DFT results

According to r2SCAN, the (110) facet of Zr5Pt2In4 in Pbam, orthorhombic has an E_surf of 1.59 J/m2.

According to r²SCAN shifted to the HSE06 gap, Rb2TlTaO4 in I-4, tetragonal has a refractive index extrapolated to infinite wavelength of 1.83, an electronic contribution to the dielectric constant of 3.34, a real refractive index (589 nm) of 1.87, an optical anisotropy Δn in the long-wavelength limit of 0.015, a Δn(589 nm) of 0.007 and an Abbe value of 24.

At the MACE-MPA-0 (machine-learned potential) level, Gd2Li2In in P4/mbm shows an average volume per atom of 24.3 Å^3/atom.

At the r²SCAN with spin–orbit coupling level, n-type conduction in Al4SiO8 in C2/m, monoclinic shows a Seebeck coefficient S at T = 600 K and doping concentration 1e+18 cm⁻³ of -471 uV/K, a Seebeck coefficient S at T = 600 K and doping concentration 1e+19 cm⁻³ of -276 uV/K and a Seebeck coefficient S at T = 600 K and doping concentration 1e+20 cm⁻³ of -108 uV/K.

At the r²SCAN+U level, CrH2P3O10 in P21/c, monoclinic shows a zz component of the Cr electric-field-gradient tensor in its principal axis system of -1.39 ×10²¹ V/m², a Cr quadrupolar asymmetry parameter η_Q of 0.19, a Cr quadrupolar coupling magnitude of 5.03 MHz and a position of the highest-frequency peak in the chromium NQR spectrum of 2.53 MHz.

According to r2SCAN, TbCoC in P42/mmc, tetragonal has a density of electronic states at ε_F of 0.23 per eV per atom.

At the HSE06 with spin–orbit coupling level, n-type conduction in Ag2CdGeO4 in I-4, tetragonal shows a (S²σ/τ)_max at room temperature of 2.2 ×10¹⁰ W/(m K² s), a (S²σ/τ)_max at T = 600 K of 6.0 ×10¹⁰ W/(m K² s) and a (S²σ/τ)_max at T = 900 K of 11 ×10¹⁰ W/(m K² s).

At the WC level, MgS in P42/mnm shows a calculated E_gap of 3.27 eV.

At the r2SCAN level, CuScSe2 in Pnma, orthorhombic shows an electron density-of-states effective mass of 1.8 mₑ, an effective density of states for electrons at room temperature of 6.1e+19 cm^-3, a gap to the next-higher conduction band of 0.00 eV, an effective mass of holes of 0.60 mₑ, a hole density-of-states effective mass of 0.65 mₑ and a valence band effective density of states N_v at room temperature of 1.3e+19 cm^-3.

According to r²SCAN+rVV10, KCePdSe3 in P21/m, monoclinic has a NN Pd–Se separation of 2.48 Å, a NN Ce–Se separation of 2.82 Å and a NN K–Se separation of 3.33 Å.

At the HSE06+BSE level, CoC6N6H3 in P-31m, trigonal shows a BSE refractive index at 589 nm of 1.738.

At the r²SCAN+D3(BJ)-ATM level, KAg3ZrSe4 in P-43m, cubic shows a calculated E_gap of 1.55 eV.